Computed values

As measured, GeN4H10F6 (monoclinic) has a density of 2.406 g/cm³ (298 K, specific gravity relative to water at 25 C).
Q: What does r2SCAN+rVV10 give for GeN4H10F6 (space group No. 14)?
A: The energy above hull is 128 meV/atom, the cohesive energy is 3.66 eV/atom and the density is 2.59 g/cm³.

Q: What does r2SCAN+U give for Tl2CoMnCl6 (space group P-1)?
A: The energy above hull is 16 meV/atom, the density is 5.01 g/cm³ and the formation energy with spin-orbit coupling is -1.250 eV/atom.

Task: estimate the r2SCAN result for Na3Pu4O12 (space group P-1).
Answer: energy above hull 100 meV/atom, cohesive energy 5.35 eV/atom, density 7.32 g/cm³ and formation energy with spin-orbit coupling -2.777 eV/atom

Task: estimate the r2SCAN result for RuLi2F6 (space group No. 136).
Answer: energy above hull 0.0 meV/atom, cohesive energy 4.21 eV/atom and density 3.93 g/cm³

Q: What does r2SCAN+U+rVV10 give for CoCaCs2Cl6 (space group No. 225)?
A: The energy above hull is 9 meV/atom and the density is 3.50 g/cm³.

Task: estimate the r2SCAN+U result for RuCoLiF6 (space group No. 163).
Answer: energy above hull 34 meV/atom and density 4.76 g/cm³

Task: estimate the r2SCAN+U result for Ni4Zn3Sb2O12 (space group No. 15).
Answer: energy above hull 0.0 meV/atom, density 6.19 g/cm³ and formation energy with spin-orbit coupling -1.547 eV/atom

Q: What does r2SCAN+rVV10 give for GeSiF6 (space group No. 69)?
A: The energy above hull is 121 meV/atom, the cohesive energy is 4.61 eV/atom and the density is 2.87 g/cm³.

Task: estimate the r2SCAN result for CeCN2Cl (space group No. 11).
Answer: energy above hull 0.0 meV/atom, cohesive energy 5.90 eV/atom and density 4.56 g/cm³

Task: estimate the r2SCAN+U result for VZrO4 (space group No. 109).
Answer: energy above hull 104 meV/atom and density 5.03 g/cm³

Q: What does r2SCAN+rVV10 give for CuSe2O5 (copper diselenite) (space group No. 15)?
A: The energy above hull is 0.0 meV/atom, the cohesive energy is 3.79 eV/atom and the density is 4.62 g/cm³.

Q: What does r2SCAN+U give for Na2LiCeCl6 (space group P21/c)?
A: The energy above hull is 48 meV/atom and the density is 2.73 g/cm³.